We ran DFT (PBEsol) on ThPtPb (P-62m) and found that its unit cell volume is 215.0 Å³ and its number of atoms in the cell is 9. We ran DFT (r2SCAN) on CaCd2Ge2 (I4/mmm) and found that its unit cell volume is 228.8 Å³, its number of formula units Z is 2 and its volume per atom is 22.88 Å³. When Sr4Al3In (Pm) is calculated with PET-OMat-S (machine-learned potential), the unit cell volume is 304.8 Å³ and the number of formula units Z is 1. We ran DFT (r2SCAN) on Y3Ir5Cu (P-3m1) and found that its unit cell volume is 315.4 Å³, its number of formula units Z is 2 and its volume per atom is 17.52 Å³. We ran DFT (r2SCAN) on tulameenite (FePt2Cu) and found that its unit cell volume is 54.72 Å³ and its number of formula units Z is 1. We ran DFT (r2SCAN) on Mn2Pd (I4/mmm) and found that its unit cell volume is 89.28 Å³, its number of formula units Z is 2 and its volume per atom is 14.88 Å³. When Sc2FeGe2 (C2/m) is calculated with DFT (r2SCAN), the unit cell volume (Z = 4) is 349.4 Å³. We ran DFT (r2SCAN) on Ta3NbC4 (Fmm2) and found that its unit cell volume (32 atoms) is 368.8 Å³. When ZrAu (Pm-3m) is calculated with DFT (PBEsol), the unit cell volume is 38.78 Å³, the number of formula units Z is 1 and the volume per atom is 19.39 Å³. We ran r2SCAN+rVV10 on Cs2Ru3Rh3As5 (Imm2) and found that its unit cell volume is 563.2 Å³ and its number of formula units Z is 2. When C7H16N2O9 (P21212) is calculated with r2SCAN+rVV10, the unit cell volume is 574.6 Å³ and the number of atoms in the cell is 68. We ran Stillinger-Weber (force field) on Cd5S3Te2 (Imm2) and found that its unit cell volume is 563.8 Å³ and its number of formula units Z is 2. We ran DFT (r2SCAN) on Ag2MoTe4O12 (C2/c) and found that its unit cell volume is 1131 Å³ and its number of formula units Z is 4. We ran DFT (r2SCAN) on V9Mn2 (C2/m) and found that its unit cell volume is 277.2 Å³, its number of formula units Z is 2 and its volume per atom is 12.60 Å³. We ran DFT (r2SCAN) on Zr3TiPb2N2 (P3m1) and found that its unit cell volume (8 atoms) is 138.2 Å³. When V2CrFe (Fm-3m) is calculated with DFT-LDA, the unit cell volume is 179.9 Å³ and the number of atoms in the cell is 16. We ran BLYP on CoSnN2 (P3m1) and found that its unit cell volume is 55.52 Å³ and its number of atoms in the cell is 4. We ran PET-OMAD-S (machine-learned potential) on MgZnTe2 (R3m) and found that its unit cell volume (hexagonal axes) is 733.3 Å³, its number of atoms in the cell is 24 and its volume per atom is 30.55 Å³. We ran PBE+U on VFeO2F2 (Pmc21) and found that its unit cell volume (Z = 2) is 137.9 Å³ and its volume per atom is 11.49 Å³. We ran DFT (r2SCAN) on SrYCuS3 (Pnma) and found that its unit cell volume (Z = 4) is 524.2 Å³. We ran r2SCAN+rVV10 on NbPdS3 (Pmc21) and found that its unit cell volume (Z = 4) is 380.6 Å³. When Al5P2As3 (I-4m2) is calculated with hybrid DFT (HSE06), the unit cell volume is 438.7 Å³ and the number of atoms in the cell is 20. We ran DFT (PBEsol) on Sr8S2Te5Se (Immm) and found that its unit cell volume is 1057 Å³ and its number of atoms in the cell is 32. We ran r2SCAN+rVV10 on ScCuSn (P63mc) and found that its unit cell volume is 113.0 Å³ and its number of atoms in the cell is 6.